compound & space group & system & measured & theory & remark & result \\
\hline
Sc-Zr-Al compound Sc₅ZrAl₄ & P4/mmm & - & - & DFT (r2SCAN) & - & heat of formation -0.38 eV/atom \\
MnFeSbO6 & P42nm & at 600 K & - & r²SCAN+U & - & ω at 50% κph accumulation 93 cm⁻¹; ω at 90% κph accumulation 242 cm⁻¹ \\
lithium silver magnesium chloride (LiAgMgCl₄) & Imma & - & - & DFT (r2SCAN) & - & energy above the hull (EAH) 14 meV/atom; crystal binding energy relative to isolated atoms 3.31 eV/atom; D_calc 3.02 g cm⁻³ \\
F1 Ga1 O1 & Fddd & - & - & DFT (r2SCAN) & - & energy above the hull (EAH) 86 meV/atom; crystal binding energy relative to isolated atoms 4.55 eV/atom; D_calc 5.93 g cm⁻³ \\
La2 S1 Te1 & R3m & - & - & WC & - & average Fermi velocity 2.872 10⁵ m/s \\
copper mercury tin oxide (Cu₂HgSn₂O₄) & Pm & - & - & r²SCAN+rVV10 & - & total magnetic moment per atom 0.00 μB per atom \\
Y3ZrFe8 & R3m & - & - & DFT (r2SCAN) & - & number of 4d electrons per yttrium atom in filled states 2.4; mean energy of the filled yttrium 4d states measured from the Fermi level -1.77 eV; number of 4d electrons per zirconium atom in filled states 3.1; mean energy of the filled zirconium 4d states measured from the Fermi level -1.81 eV; number of 3d electrons per iron atom in filled states 6.8; mean energy of the filled iron 3d states measured from the Fermi level -2.05 eV \\
Ag₃In on an a-HfSiO₄ substrate & - & - & - & r²SCAN with HSE06 band edges & a learned potential made the glass; doubtful & hole injection barrier 4.606 eV \\
silver cadmium indium sulfide (AgCd₂InS₄) & Cm & - & - & ensemble Monte Carlo (on r²SCAN's valleys corrected by HSE06) & - & electron v_avg from x = 0 to 50 nm under an applied field of 100 kV/cm 2.63 10⁷ cm/s; v_drift (electrons, F = 100 kV/cm) 1.35 10⁷ cm/s \\
Ba2Pt2In & Immm & - & - & DFT (r2SCAN) & - & number of 5p electrons per barium atom in filled states 6.0; mean energy of the filled barium 5p states measured from the Fermi level -13.81 eV; number of 5d electrons per platinum atom in filled states 9.3; mean energy of the filled platinum 5d states measured from the Fermi level -2.87 eV; number of 5s electrons per indium atom in filled states 1.5; mean energy of the filled indium 5s states measured from the Fermi level -5.57 eV \\
La6Zn5Si & Cmmm & - & - & DFT (r2SCAN) & - & La–Zn nearest-neighbor distance 3.15 Å; La–Si nearest-neighbor distance 3.18 Å \\
α-Ta₅Si₃ & I4/mcm & calculated at 300 K & thermal conductivity 9.96 W/(m K) (293 K) & DFT (r2SCAN) & metallic, and in good metals electrons carry most of the heat; the lattice part leaves out scattering by electrons, so may be too high & electronic thermal conductivity from the Wiedemann–Franz law at 300 K 9.9 W m-1 K-1; phonon thermal conductivity 12 W m-1 K-1; κL (isotopically pure) 12 W m-1 K-1; lattice thermal conductivity at a grain size of 100 nm 6.4 W m-1 K-1; thermal diffusivity of the lattice 5.1 mm²/s; constant-volume heat capacity 2.36 MJ/(m³ K); heat-capacity-weighted relative anharmonic linewidth (% of phonon frequency) 0.70 \\